Computed values

Within HSE06, SrCuSn₂Si (No. 107) is found to have a calculated band gap of 0.00 eV.
CaLaPd₂Pb₂ (No. 164) was studied in PBEsol, where its volume equals 23.4 Å³/atom.
Zn₃MoN₄ (No. 121) was studied in PBEsol, where its static permittivity equals 15.5.
Within r²SCAN, RbLaF₄ (No. 123) is found to have an energy above hull of 24 meV/atom, a cohesive energy of 5.35 eV/atom and a density of 4.54 g/cm³.
MgHfPtZn (P42/mmc) was studied in PET-OMAD-S (machine-learned potential), where its energy of formation equals -0.60 eV/atom.
Zr₃Rh₂AuZn₃ (No. 189) was studied in r²SCAN, where its mean Bader basin volume (Zr) equals 14.2 Å³, its mean Bader basin volume (Rh) equals 22.2 Å³, its mean Bader basin volume (Au) equals 22.8 Å³ and its mean Bader basin volume (Zn) equals 14.9 Å³.
NaLiNpS3 (P21/m) was studied in r²SCAN, where its quadrupole coupling size (Li) equals 0.064 MHz and its highest NQR line (Li) equals 0.032 MHz.
Within r²SCAN, W₂Co₃Si Laves phase is found to have a net moment of 0.13 μB/atom.
Within r²SCAN, Ag5Au4Sb (P-1) is found to have a states at the Fermi level of 0.24 per eV per atom.
Co4Zn (I4/m) (at 16 GPa) was studied in r²SCAN (remark: without LO-TO splitting), where its top optical phonon equals 308 cm-1.
Within r2SCAN with spin–orbit coupling, free carriers (electrons) in potassium fluoride (No. 225) is found to have a Seebeck coefficient at 300 K (doping 1e+18 per cm³) of -416 μV/K, a Seebeck coefficient at 300 K (doping 1e+19 per cm³) of -224 μV/K and a Seebeck coefficient at 300 K (doping 1e+20 per cm³) of -74 μV/K.
Within HSE06, MgV₅O₁₂ (No. 1) is found to have a calculated band gap of 1.70 eV.
Within r2SCAN and r2SCAN+rVV10, Sr₂SnSe₃ (No. 15) is found to have an electronic permittivity of 7.28, an ionic permittivity of 40.9, a refractive index of 2.70, a birefringence of 0.325, a reflectance below the gap of 0.211 and an electronic polarisability of 28.7 Å³ per formula unit.
Within r²SCAN, ScMn₂Al (No. 139) is found to have a net moment of 0.00 μB/atom.
diamond cubic elemental silicon was studied in r²SCAN, where its net moment equals 0.00 μB/atom.
Within r2SCAN with HSE06 band edges, Cr on Si's site in α-quartz SiO2 (P3221) (in the growth that favours it most) is found to have a formation energy with Fermi level in mid gap of 1.38 eV.
Within r²SCAN, PbCu₃TeO₇ (No. 62) is found to have a calculated least direct gap of 0.71 eV and a calculated band gap with spin-orbit coupling of 0.66 eV.
Within r2SCAN+rVV10, Ba₂Sr₃CaS₆ (No. 12) is found to have a quadrupole coupling size (Ca) of 0.527 MHz and a highest NQR line (Ca) of 0.110 MHz.
Within r2SCAN+SOC, Cu2InAlS2Se2 (P1) is found to have a mean electron mass of 0.15 m_e.
Na3PuBr6 (R3) was studied in r2SCAN+rVV10 shifted to the HSE06 gap, where its onset of direct absorption at 1 per μm equals 5.39 eV, its calculated onset above band gap equals 1.91 eV, its onset of direct absorption at 10 per μm equals 5.46 eV, its direct absorption at 589 nm equals 0.00 per μm and its efficiency of an ideal solar cell 0.5 μm thick by direct absorption equals 0.1 %.
Within r2SCAN with spin–orbit coupling, free carriers (electrons) in calcium gallium sulfide (No. 66) is found to have a highest power factor over relaxation time (300 K) of 11 ×10¹⁰ W/(m K² s), a highest power factor over relaxation time (600 K) of 25 ×10¹⁰ W/(m K² s) and a highest power factor over relaxation time (900 K) of 35 ×10¹⁰ W/(m K² s).
Within PBEsol with spin–orbit coupling, YbMgGa₄ (No. 187) is found to have a plasma energy (a) of 3.5 eV and a plasma energy (c) of 2.0 eV.
Within r²SCAN, ordered Zr₀.₇₅Ti₀.₂₅O₂ (No. 25) is found to have a volume of 11.0 Å³/atom.
Within r2SCAN with spin–orbit coupling, p-type transport in SmMgIn (No. 189) (remark: The undoped crystal's own electrons and holes change the coefficient by 10 μV/K or more up to 10²⁰ per cm³ at 300 K, up to 10²¹ at 600 K and up to 10²¹ at 900 K, and the second set's often at heavier doping and lower temperature too. Those values, of which some even have their sign reversed, hang on the overlap, and on giving electrons and holes the same relaxation time. r2SCAN can close a real gap. In the DFT code and without spin-orbit coupling, HSE06 gives these bands no gap) is found to have a Seebeck coefficient at 900 K (doping 1e+18 per cm³) of -24 μV/K, a Seebeck coefficient at 900 K (doping 1e+19 per cm³) of -23 μV/K, a Seebeck coefficient at 900 K (doping 1e+20 per cm³) of -18 μV/K and a Seebeck coefficient at 900 K (doping 1e+21 per cm³) of 44 μV/K.